1. Y3Ir2AgIn3 (P-62m, #189), P = 2 GPa: LDA density of states within about 0.2 eV of the Fermi level 0.650 states/eV per atom
2. GaSb2Se (R3m), +3.6% shear strain between [0001] and [11-20]: HSE06+D3(BJ) density of states within about 0.2 eV of the Fermi level 0.305 states/eV per atom, mean Fermi velocity 6.627 10⁵ m/s
3. Mn2Ge (P63/mmc, #194), biaxial ε_∥ = -1%, (0001) plane: GGA-PBEsol density of states within about 0.2 eV of the Fermi level 0.943 states/eV per atom, spin polarisation near the Fermi level -22.40 %, largest spin moment on one atom 2.071 μB, energy relative to the unstrained cell 3.554 meV/atom, mean in-plane stress, positive in tension -4.842 GPa
4. MoPSb (Cmc21), -2.4% biaxial strain in the (100) plane: GGA-PBEsol density of states within about 0.2 eV of the Fermi level 0.253 states/eV per atom, energy relative to the unstrained cell 19.61 meV/atom, mean in-plane stress, positive in tension -7.572 GPa
5. Mn4NiAl5 (P4/mmm, #123), biaxial ε_∥ = -2%, (100) plane: r²SCAN density of states within about 0.2 eV of the Fermi level 0.448 states/eV per atom, spin polarisation near the Fermi level -25.00 %, largest spin moment on one atom 2.761 μB, energy relative to the unstrained cell 9.940 meV/atom, mean in-plane stress, positive in tension -6.152 GPa
6. TiMoTaC3 (P3m1, #156), P = 16 GPa: GGA-PBEsol density of states within about 0.2 eV of the Fermi level 0.368 states/eV per atom
7. L12 Ni3Sn (Pm-3m, #221), +3% biaxial strain in (001), no Poisson relaxation: GGA-PBEsol density of states within about 0.2 eV of the Fermi level 0.729 states/eV per atom, mean Fermi velocity 1.406 10⁵ m/s, energy relative to the unstrained cell 26.95 meV/atom, mean in-plane stress, positive in tension 10.72 GPa
8. TaNb2Mo3 (Pmma, #51), (100) slab, 9.1 Å thick: GGA-PBEsol (remark: doubtful) density of states within about 0.2 eV of the Fermi level 0.934 states/eV per atom
9. Mn6NiBi2 (P-62m, #189), biaxial ε_∥ = -3%, (10-10) plane: optB88-vdW density of states within about 0.2 eV of the Fermi level 0.527 states/eV per atom, largest spin moment on one atom 3.845 μB
10. ScInCdAl (Pmmm): r²SCAN density of states within about 0.2 eV of the Fermi level 0.324 states/eV per atom
11. L12 PtNi3 (Pm-3m), +1% biaxial strain in the (110) plane: MGGAC density of states within about 0.2 eV of the Fermi level 1.150 states/eV per atom, mean Fermi velocity 2.903 10⁵ m/s, spin polarisation near the Fermi level -73.25 %, largest spin moment on one atom 0.892 μB
12. IrSn2 (Fm-3m, #225), biaxial ε_∥ = -0.8%, (001) plane: LDA density of states within about 0.2 eV of the Fermi level 0.453 states/eV per atom, mean Fermi velocity 7.326 10⁵ m/s
13. TaWSe2Te2 (P3m1, #156): rVV10 density of states within about 0.2 eV of the Fermi level 0.536 states/eV per atom
14. Mo5Co (C2/m, #12): GGA-PBEsol density of states within about 0.2 eV of the Fermi level 0.917 states/eV per atom
15. PdNiIn3 (P3m1): r²SCAN density of states within about 0.2 eV of the Fermi level 0.297 states/eV per atom, Drude plasma energy (mean over directions) 5.399 eV, Drude plasma energy (in the basal plane) 5.797 eV, Drude plasma energy (along c) 4.500 eV, resistivity times mean free path, ρλ (mean over directions) 15.07 10⁻¹⁶ Ω m², resistivity times mean free path, ρλ (in the basal plane) 13.35 10⁻¹⁶ Ω m²
16. Ba4PtTeI2 (P2/m, #10): HSE06 density of states within about 0.2 eV of the Fermi level 0.440 states/eV per atom